Calculated properties

HSE06 run on AsPO5(001) surface (P212121), outermost layer 2 O, subsurface As, from the bulk band edges finished: conduction band minimum below the vacuum level = 6.72 eV
r2SCAN run on Sr2ZnN2 (I4/mmm) finished: Fröhlich polaron coupling constant αe of conduction-band electrons = 1.33, large electron polaron binding energy = 61.1 meV, mp* (large electron polaron) = 0.481 m_0, Fröhlich hole–LO-phonon coupling constant α = 2.16, large hole polaron binding energy = 103.8 meV, effective mass of the large hole polaron = 2.134 m_0
OFR2 run on Ga3AlP2SbAs (P1) (remark: doubtful: it includes the strain energy of another functional's geometry) finished: mixing energy relative to Ga3AlP2Sb2 and Ga3AlP2As2 in the Pm structure = 11.37 meV atom⁻¹
strained cells' levels (r2SCAN, without spin-orbit coupling) run on K2TlGaSn4 (Cc), temperature: 600, bands: hse06, carriers: holes, doping: 19 finished: hole deformation potential = 2.1 eV
r2SCAN with HSE06 band edges run on orthorhombic CaTiO3 (Pnma), Ti self-interstitial (Ti(i)) (remark: further charges may be stable; By its imaginary polar vibration the perfect crystal would distort at 0 K, and these numbers are for the undistorted form) finished: (+4/+3) transition level above the valence band = 3.52 eV
r2SCAN+rVV10 run on C22H16N2O (P1) finished: rigidity modulus = 5.4 GPa, Young's modulus = 14.1 GPa, Poisson's ratio ν = 0.31, mass per unit volume = 1.41 g/cm3, bulk modulus −V(∂P/∂V) = 12.2 GPa, universal anisotropy = 2.3
r2SCAN+rVV10 run on WTa2Se6 (P-6m2) finished: average volume per atom = 22.4 A^3/atom
r2SCAN+rVV10 run on Fm-3m RbH(100) on P42/mnm ZnSb2O6(100) finished: W_sep = 0.414 J m-2, shortest interfacial contact distance = 2.81 angstrom, interface dipole potential step ΔV = -2.52 eV
r2SCAN+U run on MgMo2O4 (Cm) finished: energy above the convex hull = 68 meV atom⁻¹, mass per unit volume = 5.70 g/cm3
r2SCAN run on Ce2Zn5Sn (Cmcm) finished: Ce 5d PDOS at EF (states/eV/Ce atom) = 0.73, Ce 4f PDOS at EF (states/eV/Ce atom) = 0.98, Zn 3d PDOS at EF (states/eV/Zn atom) = 0.008, Sn 5s PDOS at EF (states/eV/Sn atom) = 0.009, Sn 5p PDOS at EF (states/eV/Sn atom) = 0.17
r2SCAN run on BaZnGa6 (P4/mmm) finished: width of the hyperbolic region = 0.00 eV, ⟨ε2^inter⟩ (800–2500 nm) = 45
r2SCAN+U run on Sr3BiMnO6 (P21/c) finished: slope of Eg versus pressure = 27.0 meV/GPa, calculated V(dE_g/dV) = -2.30 eV, calculated direct band gap deformation potential ∂Eg,dir/∂ln V = -2.31 eV, logarithmic derivative of the magnetic moment with respect to volume = 0.16, bulk modulus −V(∂P/∂V) = 85.3 GPa
r2SCAN run on V6Rh5Pt (Immm) finished: V 3d electron count per atom (filled states) = 3.8, mean energy of the filled vanadium 3d states measured from the Fermi level = -2.01 eV, Rh 4d electron count per atom (filled states) = 8.2, mean energy of the filled rhodium 4d states measured from the Fermi level = -3.22 eV, Pt 5d electron count per atom (filled states) = 8.8, mean energy of the filled platinum 5d states measured from the Fermi level = -4.34 eV
r2SCAN run on Cu2GaSe3 (Imm2) finished: 450 nm reflectance = 24 %, 550 nm reflectance = 18 %, 633 nm reflectance = 11 %, 650 nm reflectance = 10 %
PBEsol run on CoCr2Se4(001) surface (C2/m), 16.3 Å film finished: total magnetic moment per atom = 0.97 μB per atom
r2SCAN+rVV10 run on SrBiCuTe3 (P21/m) finished: B/G = 1.91, vl = 3.12 km/s, transverse wave speed cT = 1.73 km/s, average elastic wave velocity vm = 1.93 km/s, Debye temperature = 182 K, theoretical minimum κL = 0.37 W/m·K